When CuBe2 [Fd-3m] is calculated with DFT-r2SCAN, the ħω_p is 5.9 eV, the rms electron speed at E_F is 0.92 ×10⁶ m/s, the logarithmic average phonon frequency ω_log is 39 meV, the root-mean-square phonon energy ħω_2 weighted by electron–phonon coupling is 51 meV, the electron-phonon coupling constant λ times mean square phonon energy is 450 meV² and the median phonon energy weighted by α²F(ω)/ω is 43 meV.
When Zr5Sn3B [P63/mcm] is calculated with DFT-r2SCAN, the ħω_p is 2.7 eV, the rms electron speed at E_F is 0.34 ×10⁶ m/s, the logarithmic average phonon frequency ω_log is 15 meV, the root-mean-square phonon energy ħω_2 weighted by electron–phonon coupling is 22 meV, the electron-phonon coupling constant λ times mean square phonon energy is 170 meV² and the median phonon energy weighted by α²F(ω)/ω is 14 meV.
We ran DFT-r2SCAN on Y₂Ni₃PdGe₄ [P4̄m2] and found that its a-axis plasma energy is 5.1 eV and its ω_p (E ∥ c) is 4.1 eV.
When CaCu5-type NdPt₅ is calculated with DFT-r2SCAN, the a-axis plasma energy is 4.6 eV and the ω_p (E ∥ c) is 6.3 eV.
When Ca5Pd6Ge6 [Im-3m] is calculated with DFT-r2SCAN, the ħω_p is 3.9 eV, the rms electron speed at E_F is 0.64 ×10⁶ m/s, the logarithmic average phonon frequency ω_log is 15 meV, the root-mean-square phonon energy ħω_2 weighted by electron–phonon coupling is 17 meV, the electron-phonon coupling constant λ times mean square phonon energy is 74 meV² and the median phonon energy weighted by α²F(ω)/ω is 15 meV.
We ran PBEsol + spin-orbit coupling on Hf₂N (dihafnium nitride) [P3̄m1] and found that its ħω_p is 4.2 eV, its rms electron speed at E_F is 0.33 ×10⁶ m/s, its density of states at the Fermi level for both spins is 0.91 per eV per atom, its Eliashberg coupling constant λ is 0.62, its transport EPC parameter is 0.69 and its phonon energy at which the cumulative transport electron-phonon coupling reaches half its total is 16 meV.
When Hf₃In [Pm3̄m] is calculated with DFT-r2SCAN, the ħω_p is 3.6 eV, the rms electron speed at E_F is 0.39 ×10⁶ m/s, the density of states at the Fermi level for both spins is 0.71 per eV per atom, the Eliashberg coupling constant λ is 0.38, the transport EPC parameter is 0.39 and the phonon energy at which the cumulative transport electron-phonon coupling reaches half its total is 13 meV.
When Fe3Ir4 [I4/mmm] is calculated with DFT-PBEsol, the Drude plasma energy ħω_p in the majority-spin channel is 4.1 eV, the density of states at the Fermi energy in the majority spin channel is 0.57 per eV per atom, the λ (majority spin) is 0.66, the transport EPC parameter in the majority spin channel is 0.69, the plasma frequency of the minority-spin carriers is 4.2 eV and the Fermi-level DOS of minority-spin electrons is 0.70 per eV per atom.
When ThCo [Cmcm] is calculated with DFT-r2SCAN, the a-axis plasma energy is 6.0 eV, the plasma energy ħω_p in the b direction is 4.0 eV and the ω_p (E ∥ c) is 6.0 eV.
We ran DFT-r2SCAN on Ca2SnGe2 [P4/mbm] and found that its ħω_p is 4.1 eV, its rms electron speed at E_F is 0.65 ×10⁶ m/s, its density of states at the Fermi level for both spins is 0.38 per eV per atom, its Eliashberg coupling constant λ is 0.56, its transport EPC parameter is 0.58 and its phonon energy at which the cumulative transport electron-phonon coupling reaches half its total is 12 meV.
When Co₂FeSi [Fm3̄m] is calculated with DFT-PBEsol, the Drude plasma energy ħω_p in the majority-spin channel is 5.9 eV, the density of states at the Fermi energy in the majority spin channel is 0.18 per eV per atom, the λ (majority spin) is 0.21, the transport EPC parameter in the majority spin channel is 0.24, the plasma frequency of the minority-spin carriers is 1.9 eV and the electron-phonon coupling strength in the minority spin channel is 0.94.
When Sr₂N (strontium subnitride) [R3̄m] is calculated with DFT-r2SCAN, the ħω_p is 2.6 eV, the rms electron speed at E_F is 0.52 ×10⁶ m/s, the density of states at the Fermi level for both spins is 0.29 per eV per atom, the Eliashberg coupling constant λ is 0.08, the transport EPC parameter is 0.05 and the phonon energy at which the cumulative transport electron-phonon coupling reaches half its total is 18 meV.
When B2 CuZn is calculated with DFT-r2SCAN, the ħω_p is 9.9 eV, the rms electron speed at E_F is 1.40 ×10⁶ m/s, the density of states at the Fermi level for both spins is 0.23 per eV per atom, the Eliashberg coupling constant λ is 0.30, the transport EPC parameter is 0.33 and the phonon energy at which the cumulative transport electron-phonon coupling reaches half its total is 12 meV.
When RhAuZn2 [P4/mmm] is calculated with PBEsol + spin-orbit coupling, the a-axis plasma energy is 4.1 eV and the ω_p (E ∥ c) is 5.3 eV.
When NdRh₂P₂ [P4/nmm] is calculated with DFT-r2SCAN, the a-axis plasma energy is 4.0 eV and the ω_p (E ∥ c) is 2.7 eV.
When MgRh₄Ga₃ [R3̄m] is calculated with DFT-r2SCAN, the a-axis plasma energy is 4.7 eV and the ω_p (E ∥ c) is 4.5 eV.